When MnPd₄Pt intermetallic (C2/m, #12) is calculated with r²SCAN+rVV10 (remark: not the ground state), the unit cell volume (12 atoms) is 177.0 Å³.

We ran PBEsol on KAgF₂ (potassium silver fluoride) (Pmma, #51) and found that its unit cell volume is 128.5 Å³, its number of atoms in the cell is 8 and its volume per atom is 16.07 Å³.

When 6H-perovskite Ba₃MgSb₂O₉ is calculated with LDA, the unit cell volume (Z = 2) is 410.7 Å³.

We ran r²SCAN+rVV10 on Cs2Li2TiSe4 (C222) and found that its unit cell volume (18 atoms) is 536.2 Å³ and its volume per atom is 29.79 Å³.

When Sr16SnV7O32 (C2/m) is calculated with HSEsol, the unit cell volume (Z = 2) is 1456 Å³ and the volume per atom is 13.00 Å³.

When EuRh₃C (europium rhodium carbide) (Pm3̄m, #221) is calculated with r2SCAN, the unit cell volume is 73.25 Å³ and the number of formula units Z is 1.

We ran r2SCAN on MnGe₂ (manganese germanide) (I4/mcm, #140) (remark: doubtful) and found that its unit cell volume (Z = 4) is 179.6 Å³.

We ran r2SCAN on GdAgGe (gadolinium silver germanide) (P6̄2m, #189) and found that its unit cell volume (Z = 3) is 189.9 Å³ and its volume per atom is 21.10 Å³.

We ran OFR2 on TiTaGaC (P-3m1) and found that its unit cell volume (Z = 2) is 110.1 Å³.

When BaIn₂Po₄ (I422, #97) is calculated with PET-MAD-S 1.6 (machine-learned potential), the unit cell volume is 565.9 Å³, the number of formula units Z is 2 and the volume per atom is 40.42 Å³.

When B20 RuGe is calculated with PBEsol, the unit cell volume (8 atoms) is 112.6 Å³.

We ran HSE06 on Hf3MoGa2 (P2/m) and found that its unit cell volume is 109.4 Å³ and its number of atoms in the cell is 6.

We ran r2SCAN on Zr₃Ge₂ (zirconium germanide) (P4/mbm, #127) and found that its unit cell volume (10 atoms) is 194.9 Å³.

When Tl₂YbCl₄ (thallium ytterbium chloride) (I4/mmm, #139) is calculated with HSE06, the unit cell volume is 473.5 Å³, the number of atoms in the cell is 14 and the volume per atom is 33.82 Å³.

We ran PET-OMat-S (machine-learned potential) on HfTiPd₆ intermetallic (P4/mmm, #123) and found that its unit cell volume (16 atoms) is 249.6 Å³.

When NaAlPCl₇ (R3, #146) is calculated with PBE, the unit cell volume (hexagonal axes) is 1048 Å³ and the number of atoms in the cell is 30.

When Mo₄S₂Te₃Se₃ (Pm, #6) is calculated with LDA, the unit cell volume is 248.4 Å³ and the number of atoms in the cell is 12.

We ran WC on tin (Sn) (Cmce, #64) and found that its unit cell volume (8 atoms) is 242.7 Å³.

When Ti₄Mo₃ intermetallic (R3̄m, #166) is calculated with SevenNet-0 (machine-learned potential), the unit cell volume (hexagonal axes, 21 atoms) is 338.9 Å³ and the volume per atom is 16.14 Å³.

We ran EAM (force field) on Ni2Pt2Ag5 (Immm) and found that its unit cell volume (Z = 2) is 270.4 Å³.

When monoclinic silver antimony sulfide (C2/c, #15) is calculated with r2SCAN, the unit cell volume is 776.0 Å³ and the number of atoms in the cell is 32.

When Sb2TeSe5 (Cmcm) is calculated with r²SCAN+rVV10, the unit cell volume is 1015 Å³ and the number of formula units Z is 4.

We ran rev-vdW-DF2 on Nb₂ZrPdSi₄ (niobium zirconium palladium silicide) (Pm, #6) and found that its unit cell volume (8 atoms) is 129.2 Å³ and its volume per atom is 16.16 Å³.

We ran r2SCAN on CaZnSSe (P-4m2) and found that its unit cell volume (8 atoms) is 212.6 Å³.